Calculated properties

According to DFT-r2SCAN, amorphous SiO₂/largely crystalline HfO₂ with a mixed oxide layer of 75% Pb and 25% V (remark: a learned potential made the glass) has a threshold voltage shift of -0.784 V, an increase in total thickness (Δd) of 3.214 angstrom and an energy per cation relative to the crystalline oxide of -0.501 eV.